Computed values

We ran r2SCANh on monoclinic SnBe7Cd16O24 [Pm] and found that its conventional cell volume (48 atoms) is 601.4 Å³. We ran r2SCAN on CaCd(SO4)2 [I-4m2] and found that its conventional cell volume is 292.3 Å³ and its number of atoms in the cell is 24. When orthorhombic Pb3GeO [Imma] is calculated with HSEsol+SOC, the conventional cell volume is 465.0 Å³ and the number of formula units Z is 4. We ran r2SCAN+rVV10 on triclinic C12H21NO4 [P1] and found that its conventional cell volume (Z = 2) is 630.8 Å³. We ran SevenNet-l3i5 (machine-learned potential) on rhombohedral NbLi2PO6 [R3] and found that its conventional cell volume (hexagonal axes, Z = 3) is 299.9 Å³. We ran PBE on hexagonal Hg2Ca2CS [P-6] and found that its conventional cell volume is 386.0 Å³ and its number of formula units Z is 3. When Sc3Ni4Ge4 [Immm] is calculated with r2SCAN, the conventional cell volume (22 atoms) is 328.7 Å³ and the volume per atom is 14.94 Å³. We ran r2SCAN on CdHg3Se2Te2 [Cmm2] and found that its conventional cell volume is 519.0 Å³ and its number of atoms in the cell is 16.